r²SCAN predicts that Sc4GeC2As in P-6m2 has an average partial charge on scandium by Bader partitioning of 1.68 e, an average partial charge on germanium by Bader partitioning of -1.15 e, an average partial charge on carbon by Bader partitioning of -2.19 e and an average partial charge on arsenic by Bader partitioning of -1.21 e.